First-principles data

r2SCAN meta-GGA gives Cs3KCu2F9 [P-3m1] an electron eff. mass (ab plane) of 34 m₀.

r2SCAN+rVV10 shifted to the HSE06 gap gives monoclinic TlHfS₂Cl [#11] a theoretical E_onset − E_g of 0.45 eV, an E_onset (direct absorption, α = 10/μm) of 3.09 eV, a coefficient of direct absorption for 589 nm light of 0.00 per μm and a maximum theoretical PV efficiency for a 0.5-micrometer-thick absorber (direct absorption only) of 12.2 %.

r2SCAN+rVV10 predicts that rhombohedral AgBiIn₄Se₈ [#160] has a compression modulus of 59 GPa.

r2SCAN meta-GGA predicts that monoclinic Ca₂Nb₂O₇ [#12] (T = 300 K) has a phonon thermal conductivity (κ_ph) of 5.0 W m⁻¹ K⁻¹, a lattice thermal conductivity κ_l in the absence of isotopic disorder of 5.0 W m⁻¹ K⁻¹, a lattice contribution to the thermal conductivity with 100 nm grains of 3.5 W m⁻¹ K⁻¹, a lattice thermal diffusivity of 2.5 mm²/s, an isochoric heat capacity Cv of 1.99 MJ/(m³ K) and an anharmonic phonon linewidth as a percentage of phonon frequency (weighted by heat capacity) of 2.9.

r2SCAN+rVV10 gives triclinic C₇H₈N₂O₃S [#2] a nearest-neighbour bond length d(H–N) of 1.02 angstrom, a nearest-neighbour bond length d(C–H) of 1.08 angstrom, a nearest-neighbour bond length d(C–O) of 1.22 angstrom, a nearest-neighbour bond length d(C–N) of 1.31 angstrom, a shortest C–C bond length of 1.34 angstrom and a nearest-neighbour bond length d(C–S) of 1.72 angstrom.

r2SCAN meta-GGA gives BaSr10Ca6 [P-31m] a μ_0M of 0.013 T and a spin polarisation P(E_F) of -2 %.

r2SCAN with HSE06 band edges predicts that interstitial Sr in SrSc2F8 [C2/m] (in the growth that favours it most) (remark: further charges may be stable) has a defect formation enthalpy with the Fermi energy at midgap of 0.18 eV.

r2SCAN meta-GGA gives hexagonal Ba₃CoN₃ [#176] an average Bader volume per Ba atom of 29.9 Å³, an average Bader volume per Co atom of 14.7 Å³ and an average Bader volume per N atom of 18.4 Å³.

r2SCAN+rVV10 gives P6/mmm TaB2(0001) on P63/mmc MoS2(0001) (remark: this method failed a lab check: work of separation) a work of separation (WoS) of 2.35 J m⁻².

r2SCAN meta-GGA gives cubic Sr₃Pd₆Ga₂ [#229] a reflectance at 450 nm of 43 %, a reflectance at 550 nm of 47 %, a reflectance at 633 nm of 57 % and a reflectance at 650 nm of 57 %.

r2SCAN meta-GGA predicts that orthorhombic Mn₃SiC [#63] has a modulus of rigidity of 91 GPa and a Young's modulus of elasticity of 236 GPa.

DFT (PBEsol) predicts that tetragonal BeHg₂Zn₂Se₅ [#119] has a CBM effective mass of 0.05 m₀.

r2SCAN+rVV10 predicts that amorphous La₂O₃-HfO₂ (39.9 mol% La₂O₃, balance HfO₂) (remark: a learned potential made the glass; this method failed its lab check; its conductivities tend to be low) has a vibrational thermal conductivity at 100 K in the Allen–Feldman model of 0.414 W m⁻¹ K⁻¹, a vibrational thermal conductivity at 150 K in the Allen–Feldman model of 0.551 W m⁻¹ K⁻¹, a vibrational thermal conductivity at 200 K in the Allen–Feldman model of 0.646 W m⁻¹ K⁻¹, a vibrational thermal conductivity at 250 K in the Allen–Feldman model of 0.709 W m⁻¹ K⁻¹, a vibrational thermal conductivity at 400 K in the Allen–Feldman model of 0.804 W m⁻¹ K⁻¹ and a vibrational thermal conductivity at 500 K in the Allen–Feldman model of 0.831 W m⁻¹ K⁻¹.

HSE06 with spin–orbit coupling predicts that the InAs–GaSb heterointerface (substrate: In₀.₅₆₂₅Ga₀.₄₃₇₅As(001)) has a CBO (GaSb − InAs) of 1.02 eV, a VBO (InAs − GaSb) of -0.690 eV, a theoretical E_g(InAs) of 0.325 eV and a theoretical E_g(GaSb) of 0.655 eV. Measurements on the interface of GaSb with InAs find a conduction band offset of 0.92 eV (in size) and a valence band offset of 0.51 eV (GaSb's edge is the higher, (100) face, derived from measured 0.150 eV band overlap, superlattice optical absorption).

r2SCAN meta-GGA predicts that cubic Y₂PdZn [#225] has a nearest-neighbour bond length d(Y–Pd) of 3.06 angstrom and a nearest-neighbour bond length d(Y–Zn) of 3.06 angstrom.

mTASK predicts that a neutral missing aluminum atom in hexagonal Mn₄AlSnC₂ [#187] (32-atom supercell) (remark: not the ground state; doubtful) has a total spin moment m_s of the cell of 49.2 μ_B.

r2SCAN meta-GGA gives tetragonal LiLaSbH [#129] a V/N of 20.2 Å³ per atom.

rev-vdW-DF2 gives Ge2SeTe [R3m] an isotropic shear modulus μ (Hill approximation) of 14.44 GPa, an isotropic Young's modulus in the Voigt–Reuss–Hill (VRH) scheme of 37.67 GPa, an elastic stiffness constant C11 of 71.86 GPa, an elastic stiffness constant C12 of 28.55 GPa and an elastic stiffness constant C13 of 18.43 GPa.

r2SCAN meta-GGA predicts that the (110) surface of Na3VOS3 [Cmc21] (ending in NaS over Na) has a change in distance of the outermost Na atoms from the slab midplane on relaxation of -0.12 angstrom and a change in distance of the outermost S atoms from the slab midplane on relaxation of 0.09 angstrom.

DFT-LDA gives tetragonal Ba₂CdWO₆ [#87] a formation enthalpy of -2.77 eV per atom.

r2SCAN meta-GGA predicts that tetragonal Ca₂MnIr₃Ge₄ [#115] has a highest spin moment in any atom-centred sphere of 3.60 μ_B.

r2SCAN meta-GGA gives BiGaSeO6 [P-31c] (at 300 K) a 50% thermal conductivity accumulation frequency at 100 nm grain size of 88 cm-1 and a 90% thermal conductivity accumulation frequency at 100 nm grain size of 306 cm-1.

r2SCAN meta-GGA gives monoclinic AgCrHfS₄ [#10] a modulus of rigidity of 21.8 GPa, a Young's modulus of elasticity of 58.2 GPa, a Poisson's ratio (μ) of 0.34, a volumetric mass density of 5.43 g/cm³, a bulk modulus (K) of 56.4 GPa and an elastic anisotropy index Aᵁ of 5.1.

r2SCAN meta-GGA gives hexagonal Zr₆Sn₂Si [#189] a zz component of the Sn electric-field-gradient tensor in its principal axis system of 11.9 ×10²¹ V/m², an EFG asymmetry (Sn) of 0.00, a zz component of the Si electric-field-gradient tensor in its principal axis system of -2.15 ×10²¹ V/m² and an EFG asymmetry (Si) of 0.00.

r2SCAN+U+rVV10 gives monoclinic MnW₂Cl₁₀ [#15] a V/N of 24.8 Å³ per atom.

r2SCAN+U and HSE06 predicts that cubic CuInCr₄Se₈ [#216] (remark: signs depend on the cell's orientation) has a piezoelectric strain coefficient d14 of 2.1 pC/N.

r2SCAN meta-GGA gives YCu6Au6 [Immm] an average Bader volume per Y atom of 14.2 Å³, an average Bader volume per Cu atom of 11.5 Å³ and an average Bader volume per Au atom of 19.9 Å³.

r2SCAN+rVV10 predicts that orthorhombic Sr₃AlP₃ [#64] has an ω_max of 425 cm-1, a highest zone-centre LO frequency of 425 cm-1, an arithmetic mean of the phonon frequencies of 188 cm-1, a θ_D (from mean phonon frequency) of 361 K, a maximum phonon gap width Δω_max of 53 cm-1 and a ZPE of 35.0 meV/atom.

r2SCAN+U and PBEsol+U predicts that orthorhombic CoSn₂O₅ [#63] has a highest infrared-active longitudinal optical mode frequency of 734 cm-1.

HSE06 hybrid DFT predicts that monoclinic CrWN₂ [#8] (-2.25% (001) biaxial strain) has a theoretical band gap of 0.00 eV.

r2SCAN shifted to the HSE06 gap gives MgCr2SnSe6 [R3] a theoretical E_onset − E_g of 0.37 eV, an E_onset (direct absorption, α = 10/μm) of 1.51 eV, a coefficient of direct absorption for 589 nm light of 18 per μm and a maximum theoretical PV efficiency for a 0.5-micrometer-thick absorber (direct absorption only) of 20.8 %.

r2SCAN meta-GGA gives Hf on Sc's site in amorphous Sc2O3 (mean over sites, Fermi level at the valence band's top, against hcp Hf and hcp Sc) (remark: the same calculation in HSE06 failed its lab check; a learned potential made the glass) an E_f (q = +1) of -2.57 eV, an E_f (q = 0) of 1.41 eV and an E_f (q = -1) of 5.44 eV.